Calculated properties

Sc2Rh6C (Fm-3m)
functional: r2SCAN meta-GGA
remark: metallic, and in good metals electrons carry most of the heat
Pugh's ratio B/G: 2.13
longitudinal sound velocity: 6.14 km/s
transverse sound velocity: 3.30 km/s
average sound velocity: 3.69 km/s
T_D: 457 K
κ_min: 1.2 W/(m K)

Cu3Ga3Te4Se2 (C2)
functional: r²SCAN+rVV10
m*_DOS (electrons): 0.084 m_0
N_C (300 K): 6.1e+17 per cm³
energy of the next conduction band above the lowest one: 0.72 eV
hole effective mass: 0.53 m_0
density of states effective mass of holes: 0.86 m_0
hole effective density of states (Nv) at 300 K: 2e+19 per cm³

I4/mmm Sr4P2O(101) on R-3m Ca2PI(0001)
functional: r²SCAN+rVV10 with HSE06 band edges
E_v(Sr4P2O) - E_v(Ca2PI): 1.39 eV
E_c(Sr4P2O) - E_c(Ca2PI): 0.97 eV

ScCo2Ge (Fm-3m)
functional: r2SCAN meta-GGA
volume-normalized absorption cross section of a small nanosphere in water (400–700 nm): 12 μm²/μm³
volume-normalized absorption cross section of a small nanosphere in water (700–1350 nm): 5.5 μm²/μm³

Sr3BiAs (Pmmn)
functional: r²SCAN+rVV10
remark: without LO-TO splitting
highest phonon wavenumber at q = 0 (without LO–TO splitting): 166 cm-1

Li2LaYCu4P4 (P-3m1), 1 + 1 superlattice
functional: PET-MAD-S 1.6 (machine-learned potential)
c44: 43.91 GPa
Hill-averaged Poisson ratio: 0.264
speed of sound (longitudinal, polycrystalline): 5.334 km/s
transverse sound velocity v_t of the polycrystalline aggregate: 3.023 km/s
Debye temperature Θ_D from the average sound velocity: 400.8 K

Ba2C (P4/mmm)
functional: r2SCAN meta-GGA
ε_2 at 3 eV excluding the intraband (Drude) term: 2.9
ε_2 at 5 eV excluding the intraband (Drude) term: 2.0

Fe2TiO5 (C2), transition: Néel
functional: HSE06 fit to orders, Monte Carlo
antiferromagnetic ordering temperature T_N by HSE06 total-energy mapping: 396 K